Calculated properties

HgAl2Se3 (C2/m) | r2SCAN+rVV10 | average Bader volume per Hg atom: 27.8 Å^3 | average Bader volume per Al atom: 6.4 Å^3 | average Bader volume per Se atom: 38.3 Å^3
La2Pd2Pt6P (Amm2) | r2SCAN meta-GGA | average Bader volume per La atom: 19.9 Å^3 | average Bader volume per Pd atom: 16.8 Å^3 | average Bader volume per Pt atom: 19.7 Å^3 | average Bader volume per P atom: 13.7 Å^3
Sc3Co2NiSn3 (P-62m) | r2SCAN meta-GGA | average Bader volume per Sc atom: 11.2 Å^3 | average Bader volume per Co atom: 19.5 Å^3 | average Bader volume per Ni atom: 15.4 Å^3 | average Bader volume per Sn atom: 23.1 Å^3
FeCu6Zn3 (P2_1/m) | r2SCAN meta-GGA | average Bader volume per Fe atom: 11.8 Å^3 | average Bader volume per Cu atom: 12.2 Å^3 | average Bader volume per Zn atom: 12.0 Å^3
Y2ScRu5B2 (P4/mbm) | r2SCAN meta-GGA | average Bader volume per Y atom: 13.2 Å^3 | average Bader volume per Sc atom: 10.2 Å^3 | average Bader volume per Ru atom: 18.7 Å^3 | average Bader volume per B atom: 8.3 Å^3
Fe4Zn (Fmmm) | r2SCAN meta-GGA | average Bader volume per Fe atom: 11.9 Å^3 | average Bader volume per Zn atom: 12.7 Å^3
MnPaNpO6 (P2_1/c) | r2SCAN+U | average Bader volume per Mn atom: 12.2 Å^3 | average Bader volume per Pa atom: 15.7 Å^3 | average Bader volume per Np atom: 15.0 Å^3 | average Bader volume per O atom: 14.0 Å^3
TlBiF4 (P2_1/m) | r2SCAN meta-GGA | average Bader volume per Tl atom: 28.5 Å^3 | average Bader volume per Bi atom: 15.7 Å^3 | average Bader volume per F atom: 13.5 Å^3
ZrAg2Zn (P4mm) | r2SCAN meta-GGA | average Bader volume per Zr atom: 16.6 Å^3 | average Bader volume per Ag atom: 19.2 Å^3 | average Bader volume per Zn atom: 16.1 Å^3
Y3In (Immm) | r2SCAN meta-GGA | average Bader volume per Y atom: 23.7 Å^3 | average Bader volume per In atom: 42.7 Å^3
LaRh2Bi2 (P4/nmm) | r2SCAN meta-GGA | average Bader volume per La atom: 23.9 Å^3 | average Bader volume per Rh atom: 22.2 Å^3 | average Bader volume per Bi atom: 25.0 Å^3
Ba2AuBi5 (I4mm) | r2SCAN+rVV10 | average Bader volume per Ba atom: 28.2 Å^3 | average Bader volume per Au atom: 32.0 Å^3 | average Bader volume per Bi atom: 36.7 Å^3
PrPS4 (I4_1/acd) | r2SCAN meta-GGA | average Bader volume per Pr atom: 20.0 Å^3 | average Bader volume per P atom: 10.0 Å^3 | average Bader volume per S atom: 29.5 Å^3
Zr5Sn2Si2 (Cmce) | r2SCAN meta-GGA | average Bader volume per Zr atom: 16.2 Å^3 | average Bader volume per Sn atom: 31.3 Å^3 | average Bader volume per Si atom: 22.6 Å^3
TlCrCl3 (Pnma) | r2SCAN+U+rVV10 | average Bader volume per Tl atom: 28.3 Å^3 | average Bader volume per Cr atom: 11.5 Å^3 | average Bader volume per Cl atom: 27.3 Å^3
K4AgU3S8 (R-3m) | r2SCAN+rVV10 | average Bader volume per K atom: 20.8 Å^3 | average Bader volume per Ag atom: 20.4 Å^3 | average Bader volume per U atom: 20.3 Å^3 | average Bader volume per S atom: 31.2 Å^3
Li3CeSe3 (R-3) | r2SCAN meta-GGA | average Bader volume per Li atom: 3.9 Å^3 | average Bader volume per Ce atom: 21.3 Å^3 | average Bader volume per Se atom: 43.8 Å^3
Cs2NaCl3 (Cmcm) | r2SCAN+rVV10 | average Bader volume per Cs atom: 37.2 Å^3 | average Bader volume per Na atom: 9.9 Å^3 | average Bader volume per Cl atom: 38.3 Å^3
V2WAl (Ama2) | r2SCAN meta-GGA | average Bader volume per V atom: 11.9 Å^3 | average Bader volume per W atom: 23.0 Å^3 | average Bader volume per Al atom: 10.1 Å^3
NdP5 (P2_1/m) | r2SCAN meta-GGA | average Bader volume per Nd atom: 20.2 Å^3 | average Bader volume per P atom: 21.9 Å^3
BiThTe (P4/nmm) | r2SCAN+rVV10 | average Bader volume per Bi atom: 31.1 Å^3 | average Bader volume per Th atom: 24.5 Å^3 | average Bader volume per Te atom: 37.6 Å^3
Sc6PtAg5 (Immm) | r2SCAN meta-GGA | average Bader volume per Sc atom: 11.7 Å^3 | average Bader volume per Pt atom: 30.7 Å^3 | average Bader volume per Ag atom: 26.5 Å^3
HfNbFe2 (Fm-3m) | r2SCAN meta-GGA | average Bader volume per Hf atom: 13.5 Å^3 | average Bader volume per Nb atom: 15.4 Å^3 | average Bader volume per Fe atom: 15.6 Å^3
FrGdTe2 (R-3m) | r2SCAN+rVV10 | average Bader volume per Fr atom: 44.2 Å^3 | average Bader volume per Gd atom: 19.2 Å^3 | average Bader volume per Te atom: 49.1 Å^3